{"formula": "cubic RhOF", "sg": "F-43m, cubic", "xc": "DFT (r2SCAN)", "total magnetic moment [μB per formula unit]": 0.00}
{"formula": "orthorhombic CaPd5P2", "sg": "Immm, orthorhombic", "xc": "DFT (r2SCAN)", "total magnetic moment [μB per formula unit]": 0.00}
{"formula": "CuAl2O4", "sg": "Fd-3m", "xc": "r²SCAN+U", "remark": "in its own antiferromagnetic order", "total magnetic moment [μB per formula unit]": 0.00}
{"formula": "trigonal RbMgPuBr6", "sg": "P-31c, trigonal", "xc": "r²SCAN+rVV10", "total magnetic moment [μB per formula unit]": 5.00}
{"formula": "tetragonal FeNi12Zn3", "sg": "P4/mmm, tetragonal", "xc": "DFT (r2SCAN)", "total magnetic moment [μB per formula unit]": 9.35}
{"formula": "InSnI3", "sg": "R-3", "xc": "HSE06+D3", "total magnetic moment [μB per formula unit]": 0.00}
{"formula": "orthorhombic M-type LaFe12O19", "xc": "r²SCAN+U", "total magnetic moment [μB per formula unit]": 21.00}
{"formula": "tetragonal Ca2NH", "sg": "I41/amd, tetragonal", "xc": "r²SCAN+D3", "total magnetic moment [μB per formula unit]": 0.00}
{"formula": "orthorhombic Zr3Nb2GaAl3", "sg": "Cmcm, orthorhombic", "xc": "DFT (r2SCAN)", "total magnetic moment [μB per formula unit]": 0.00}
{"formula": "tetragonal FeCuN", "sg": "P4/nmm, tetragonal", "xc": "hybrid DFT (HSE06)", "remark": "another spin order may be lower", "total magnetic moment [μB per formula unit]": 4.31}
{"formula": "orthorhombic Y2Sc2ZrP3", "sg": "P212121, orthorhombic", "xc": "r²SCAN+rVV10", "total magnetic moment [μB per formula unit]": 0.00}
{"formula": "orthorhombic Cr4S5", "sg": "Cmcm, orthorhombic", "xc": "DFT (r2SCAN)", "total magnetic moment [μB per formula unit]": 14.00}
{"formula": "HfTa4C3", "sg": "R-3m", "xc": "DFT (r2SCAN)", "total magnetic moment [μB per formula unit]": 0.00}
{"formula": "orthorhombic Mn2Fe3Al3", "sg": "Immm, orthorhombic", "xc": "DFT (r2SCAN)", "total magnetic moment [μB per formula unit]": 0.00}
{"formula": "ThCr2Si2-type BaPd2As2", "xc": "DFT (r2SCAN)", "total magnetic moment [μB per formula unit]": 0.00}
{"formula": "orthorhombic UReO6", "sg": "P212121, orthorhombic", "xc": "r²SCAN+rVV10", "total magnetic moment [μB per formula unit]": 0.00}
{"formula": "monoclinic Cs2LaNp3O12", "sg": "C2/m, monoclinic", "xc": "r²SCAN+U", "total magnetic moment [μB per formula unit]": 0.00}
{"formula": "TiBeSi", "sg": "P4/nmm", "xc": "DFT (r2SCAN)", "total magnetic moment [μB per formula unit]": 0.00}
{"formula": "rhombohedral LaFe3CoP12", "sg": "R-3, rhombohedral", "xc": "DFT (r2SCAN)", "total magnetic moment [μB per formula unit]": 0.00}
{"formula": "CdI2-type TiTe2", "xc": "rev-vdW-DF2", "total magnetic moment [μB per formula unit]": 0.00}
{"formula": "orthorhombic CaTi2SnO6", "sg": "Pmm2, orthorhombic", "xc": "DFT (r2SCAN)", "total magnetic moment [μB per formula unit]": 0.00}
{"formula": "monoclinic ZrCu5Al7H", "sg": "Cm, monoclinic", "xc": "DFT (r2SCAN)", "total magnetic moment [μB per formula unit]": 0.00}
{"formula": "hexagonal Ca3MoN3", "sg": "P63/m, hexagonal", "xc": "DFT (r2SCAN)", "total magnetic moment [μB per formula unit]": 0.92}
{"formula": "tetragonal Sc5HfMn4", "sg": "P4/mmm, tetragonal", "xc": "DFT (r2SCAN)", "remark": "another spin order may be lower", "total magnetic moment [μB per formula unit]": 12.94}
{"formula": "tetragonal PtNi2", "sg": "I4/mmm, tetragonal", "xc": "DFT-LDA", "total magnetic moment [μB per formula unit]": 1.61}
{"formula": "cubic Au3TaSe4", "sg": "P-43m, cubic", "xc": "r²SCAN+rVV10", "total magnetic moment [μB per formula unit]": 0.00}
{"formula": "orthorhombic YPd2Be3", "sg": "Cmmm, orthorhombic", "xc": "DFT (r2SCAN)", "total magnetic moment [μB per formula unit]": 0.00}
{"formula": "trigonal EuMn2P2", "sg": "P-3m1, trigonal", "xc": "DFT (PBEsol)", "remark": "other calculations of this phase find no net moment", "total magnetic moment [μB per formula unit]": 10.36}
{"formula": "rhombohedral Ni3Ag3O4", "sg": "R-3m, rhombohedral", "xc": "DFT (r2SCAN)", "remark": "another spin order may be lower", "total magnetic moment [μB per formula unit]": 4.85}
{"formula": "cubic FePt", "sg": "Pm-3m, cubic", "xc": "PW91", "remark": "not the ground state", "total magnetic moment [μB per formula unit]": 3.52}
{"formula": "tetragonal GeV2C2Sn", "sg": "I-4m2, tetragonal", "xc": "HISS", "remark": "another spin order may be lower", "total magnetic moment [μB per formula unit]": 3.68}
{"formula": "orthorhombic LiLaCr2O6", "sg": "Pmc21, orthorhombic", "xc": "DFT (r2SCAN)", "remark": "another spin order may be lower", "total magnetic moment [μB per formula unit]": 4.0}